DFT results

r²SCAN run on AcIr2Zn4 (110) (No. 136) (remark: on (110), next to Ir) finished: energy of H2's fragments side by side in r2SCAN = -1.00 eV